Computed values

Ag2HgSiTe3Se (Cm, no. 8), carriers: holes, per-atom: 0.05 by DFT (PBEsol) => superconducting transition temperature at a doping of 0.05 holes per atom 0.0 K, superconducting transition temperature from anisotropic theory with 0.05 holes per atom 0.1 K, e-ph coupling parameter with 0.05 electrons removed per atom 0.36, ω_log at 0.05 holes/atom 4.8 meV